Simulation summary

Cs2Ca3I8 (C2/m) was studied in r²SCAN+rVV10, where its total spin moment equals 0.00 μB/formula unit.

Within HSE, thortveitite-type Y2Si2O7 is found to have a magnetic moment of 0.00 μB/formula unit.

Sr3MnTe4 (R-3m) was studied in r²SCAN+rVV10, where its total spin moment equals 0.00 μB/formula unit.

Within r²SCAN, CoCu8 (I4/mmm) (remark: other calculations of this phase find no net moment) is found to have a total magnetic moment of 1.78 μB per formula unit.

Cr3FeB2 (Fmm2) was studied in r²SCAN, where its net moment equals 1.28 μB/formula unit.

Within r²SCAN, Sm7Hg6Si2 (I4/mmm) (remark: 4f moments left out; the magnetic order is undecided) is found to have a net moment per formula unit of 1.19 μB.

Within r²SCAN, Ir3Si (I4/mcm) is found to have a magnetic moment of 0.00 μB per formula unit.

Within r²SCAN+rVV10, NaTiCl4 (P21/c) (remark: the magnetic order is undecided) is found to have a magnetic moment of 1.00 μB/formula unit.

SrMg2Sb2 (P-3m1) was studied in HSE, where its total magnetic moment equals 0.00 μB per formula unit.

MnFe3PtNi (Pm) was studied in BLYP (remark: another spin order may be lower), where its net magnetisation per formula unit equals 9.31 μB.

Fe5Co9NiSi5 (P21) was studied in r²SCAN (remark: the magnetic order is undecided), where its total spin moment per formula unit equals 28.74 μB.

KMn2SbSe (I4mm) was studied in r²SCAN+rVV10, where its net magnetic moment equals 0.00 μB/formula unit.

Within LDA, Fe3AlNi2 (P3m1) (remark: another spin order may be lower) is found to have a net magnetisation per formula unit of 5.29 μB.

V2O3 (C2/c) was studied in r²SCAN+U (remark: the magnetic order is undecided), where its total magnetic moment equals 0.00 μB/formula unit.

Within HSE, TaTiCo4Al4 (Cmmm) (remark: another spin order may be lower) is found to have a total magnetic moment of 6.69 μB/formula unit.

Ba2Y2S5 (P-1) was studied in r²SCAN, where its total magnetic moment equals 0.00 μB/formula unit.

Y3Sc5 (Pmm2) was studied in r²SCAN, where its total magnetic moment equals 5.23 μB per formula unit.

Within r²SCAN, Mn2NiGaSn (P-6m2) is found to have a net moment per formula unit of 7.73 μB.

Within optPBE-vdW, W2VS4Te2 (P3m1) (remark: another spin order may be lower) is found to have a magnetic moment per formula unit of 0.89 μB.

GeNBr (Pca21) was studied in rev-vdW-DF2, where its net magnetic moment equals 0.00 μB per formula unit.

HfO(SO4) (Cmcm) was studied in r²SCAN+D4, where its total spin moment per formula unit equals 0.00 μB.

Within r²SCAN, Co4Ni3 (P63/m) is found to have a net moment per formula unit of 9.43 μB.

Within r²SCAN, LaSc2Ag2 (P4/mbm) is found to have a net magnetisation per formula unit of 1.01 μB.

V2CrRh5 (Cm) was studied in GGA-PBEsol, where its net magnetisation per formula unit equals 0.03 μB.